Computed values

* Ir2NiO6 (P4_2/mnm): r2SCAN+U electrons per atom (filled shells, Ni 3d) 8.1, band centre from the Fermi level (filled shells, Ni 3d) -3.30 eV, electrons per atom (filled shells, Ir 5d) 6.4, band centre from the Fermi level (filled shells, Ir 5d) -4.17 eV, electrons per atom (filled shells, O 2p) 4.9, band centre from the Fermi level (filled shells, O 2p) -4.56 eV
* B2 CoAl (Pm-3m), Ru substituting for Co, 1 in 16: GGA-PBEsol density of states within about 0.4 eV of the Fermi level 0.418 states/eV per atom
* Ca6K2O15Si4 (P2/c), Ca vacancy (V_Ca), site 2e at 0 0.7 0.25: r2SCAN with HSE06 band edges (remark: further charges may be stable) emission width at 300 K (electron capture at charge -1) 0.78 eV
* Cs2H2O4Si (P-1): HSE06 calculated band gap 5.6 eV
* CsF6GaMn (Imma): r2SCAN+U electron mass (along a) 0.51 m_e, electron mass (along c) 0.53 m_e, electron mass (along b) 0.53 m_e
* AgSe2Y (P-42_1m): r2SCAN + SOC undoped Seebeck coefficient with scattering by density of states (900 K) -245 μV/K
* Dy2NiSn6(1 1 0) surface (Cmmm), Sn-terminated, with Dy beneath: r²SCAN surface energy 0.9 J/m2
* Sr6Au(CN2)2N3 (P21212): r²SCAN field gradient's asymmetry (C) 0.02
* (Hf0.57Zr0.43)O2 glass: r2SCAN with HSE06's shift (remark: a learned potential made the glass) calculated Tauc gap 5.177 eV, refractive index at 633 nm 2.161
* F7NpRb2 (C2/c), neptunium-237 Mössbauer spectra: r²SCAN isomer shift against NpAl2 (Np) -36 mm/s
* rutile F2Pd(1 0 1) surface (P4_2/mnm), slab: large: the study of adsorption in HSE06+D4 (starting from r2SCAN's structures) adsorption energy of CO by HSE06+D4 -0.95 eV
* Ba2Au6Ga (P-3m1): r²SCAN electrons per atom (filled shells, Ba 5p) 6.0, band centre from the Fermi level (filled shells, Ba 5p) -13.45 eV, electrons per atom (filled shells, Au 5d) 9.8, band centre from the Fermi level (filled shells, Au 5d) -4.19 eV, electrons per atom (filled shells, Ga 4s) 1.5, band centre from the Fermi level (filled shells, Ga 4s) -6.30 eV